| Crystal | Space group | Case | Functional | Remark | Result |
|---|---|---|---|---|---|
| C9H7NO4Zn | C2/c | Cl on O's site, site 8f at 0.06 0.1 0.57, in equilibrium with the phases into which the crystal would decompose | r²SCAN+rVV10 with HSE06 band edges | further charges may be stable | E_f(q = +1, E_F = E_VBM) 0.34 eV; E_f(q = 0, E_F = E_VBM) 3.17 eV; E_f(q = -1, E_F = E_VBM) 8.55 eV |
| α-Y2TiO5 | - | Y_Ti center, growth conditions most conducive to defect formation | r²SCAN with HSE06 band edges | - | E_f(q = +2, E_F = E_VBM) 1.66 eV; E_f(q = 0, E_F = E_VBM) 2.56 eV; E_f(q = -1, E_F = E_VBM) 3.72 eV |
| S2 Sc2 Se1 | Immm, No. 71 | S_i center, growth conditions most conducive to defect formation | r²SCAN with HSE06 band edges | - | E_f(q = 0, E_F = E_VBM) 1.05 eV; E_f(q = -1, E_F = E_VBM) 3.00 eV |
| stannite-type Cu2ZnSnS4 | - | V_Zn center, growth conditions most conducive to defect formation | r²SCAN with HSE06 band edges | further charges may be stable | E_f(q = -1, E_F = E_VBM) 2.25 eV; E_f(q = -2, E_F = E_VBM) 2.51 eV |
| CaTiSiO5 | C2/c | O vacancy, site 4e at 0 0.07 0.25, in the growth that favours it most | r²SCAN with HSE06 band edges | further charges may be stable | E_f(q = +2, E_F = E_VBM) -6.71 eV; E_f(q = +1, E_F = E_VBM) -2.89 eV |
| Bi6 Mg1 O16 S2 | C2, No. 5 | F_O center, Wyckoff position 2b at (0, 0.28, 0.5), most favourable chemical potential limit for the defect | r²SCAN with HSE06 band edges | - | E_f(q = +1, E_F = E_VBM) -2.03 eV; E_f(q = 0, E_F = E_VBM) 1.62 eV; E_f(q = -1, E_F = E_VBM) 5.29 eV; E_f(q = -2, E_F = E_VBM) 9.63 eV; E_f(q = -3, E_F = E_VBM) 13.93 eV |
| ordered Mg0.25Hg0.25Cd0.5S | I-42m, No. 121 | Cd_Hg center, growth conditions most conducive to defect formation | r²SCAN+rVV10 with HSE06 band edges | - | E_f(q = 0, E_F = E_VBM) -0.10 eV |
| CaZrGeO5 | P-1 | Al on Zr's site, site 1a at 0 0 0, in the growth that favours it most | r²SCAN with HSE06 band edges | further charges may be stable | E_f(q = 0, E_F = E_VBM) 1.73 eV; E_f(q = -1, E_F = E_VBM) 3.55 eV |
| Ag1 Al1 Ge2 O6 | C2/c, No. 15 | H_i center, reservoirs: phases into which the host would decompose | r²SCAN with HSE06 band edges | - | E_f(q = +1, E_F = E_VBM) -0.50 eV; E_f(q = -1, E_F = E_VBM) 5.17 eV |
| As2 Ba3 O16 P4 | C2/c, No. 15 | O_i center, growth conditions most conducive to defect formation | r²SCAN with HSE06 band edges | further charges may be stable | E_f(q = 0, E_F = E_VBM) 1.34 eV; E_f(q = -2, E_F = E_VBM) 7.16 eV |
| Ag1 In2 Sb1 Te2 | Cmc21, No. 36 | V_In center, growth conditions most conducive to defect formation | r²SCAN+rVV10 with HSE06 band edges | further charges may be stable | E_f(q = +1, E_F = E_VBM) 1.62 eV; E_f(q = 0, E_F = E_VBM) 1.03 eV; E_f(q = -1, E_F = E_VBM) 1.10 eV; E_f(q = -2, E_F = E_VBM) 1.36 eV; E_f(q = -3, E_F = E_VBM) 2.12 eV |
| Al4 Cd1 S1 Sb4 | R3m, No. 160 | Er_Cd center, growth conditions most conducive to defect formation | r²SCAN+rVV10 with HSE06 band edges | further charges may be stable | E_f(q = +1, E_F = E_VBM) 0.74 eV; E_f(q = -1, E_F = E_VBM) 3.35 eV |
| β-AgAlO2 | - | V_Ag center, reservoirs: phases into which the host would decompose | r²SCAN with HSE06 band edges | further charges may be stable | E_f(q = 0, E_F = E_VBM) 1.04 eV; E_f(q = -1, E_F = E_VBM) 2.24 eV |
| O6 Si2 Zr1 | C2/c, No. 15 | N_O center, 8f position, fractional coordinates 0.12, 0.06, 0.64, synthesis conditions most favouring the defect | r²SCAN with HSE06 band edges | - | E_f(q = +1, E_F = E_VBM) 1.41 eV; E_f(q = 0, E_F = E_VBM) 2.53 eV; E_f(q = -1, E_F = E_VBM) 5.18 eV |
| Bi3 Ga5 O12 | Ia-3d, No. 230 | Sn_Bi center, growth conditions most conducive to defect formation | r²SCAN with HSE06 band edges | - | E_f(q = +1, E_F = E_VBM) -0.37 eV; E_f(q = 0, E_F = E_VBM) 2.25 eV; E_f(q = -1, E_F = E_VBM) 4.41 eV |
| Al2 As4 Sr3 | C2/c, No. 15 | H_i center, growth conditions most conducive to defect formation | r²SCAN+rVV10 with HSE06 band edges | - | E_f(q = +1, E_F = E_VBM) 0.95 eV; E_f(q = -1, E_F = E_VBM) 1.66 eV |